DFT results

Formula, Symmetry, Case, Functional, Result
TiVB4, Immm, -, DFT (PBEsol), lowest optical phonon frequency at Γ (imaginary shown as negative) 293.7 cm-1; total EPC strength λ 0.231; electronic mean free path at T = 300 K 15.12 nm
Sc2ZnAl3, P63/mmc, -, r2SCAN meta-GGA, bare conduction-electron plasma energy E_p 3.89 eV; minimum unscreened plasma energy over polarizations 3.70 eV; lowest plasmon energy 14.82 eV; localised surface plasmon Q factor (−ε_1/ε_2) for 633 nm light 0.02; solar absorptance of an opaque sample 41 %; daylight transmission at 10 nm thickness 21 %
SrAu3Be, P4/nmm, -, r2SCAN meta-GGA, CIELAB lightness L* 84; a* -1; b* coordinate in CIELAB colour space 3; C*_ab 3
polar orthorhombic hafnia, #29, "Ru hopping between interstitial positions, 1+ charge state, unpaired electrons: 1", r2SCAN meta-GGA, migration energy along [0 0 1] 2.44 eV; upper-bound migration barrier for 2D percolation within the (0 1 0) plane 2.75 eV; three-dimensional diffusion barrier (upper limit) 3.97 eV
CoIn8, P-62m, -1.5% biaxial strain in the (0001) plane, PBEsol+DMFT, long-time d-shell moment in the paramagnet (maximum over sites) 0.188 μ_B; maximum short-time (τ = 0) d-shell moment 1.370 μ_B; mass enhancement m*/m 1.175
(20-21)-oriented NiAs-type platinum monobismuthide surface, -, -, r2SCAN meta-GGA, work function 4.43 eV
NaAcTe₂, #166, -, HSE06 hybrid DFT, calculated energy gap 2.34 eV
Y₃Rh₂In₄, #174, -, r2SCAN meta-GGA, ρλ figure of merit along the worst transport axis 39.5 ×10⁻¹⁶ Ω m²
ε-bismuth(III) oxide, #56, substitutional Sn on the Bi site, r2SCAN with HSE06 band edges, ZPL (e⁻ capture at q = 0) 1.66 eV; Franck–Condon relaxation energy on electron trapping by the 0 charge state 1.08 eV; mean phonon energy E_ph for capture of an electron by the 0 charge state 40 meV; lower bound on the HR factor for electron capture at charge 0 26.9; classical activation energy for non-radiative electron capture by a centre of charge 0 0.08 eV
LiTiRuBi, #216, -, optPBE-vdW, lowest optical phonon frequency at Γ (imaginary shown as negative) 161.4 cm-1
barium disilicate (BaSi₂O₅), #14, -, r2SCAN meta-GGA, E_compound − E_competing phases 142 meV per atom
Y₄Mg₃Fe, #123, -, r2SCAN + SOC, net spin magnetization 0.07 T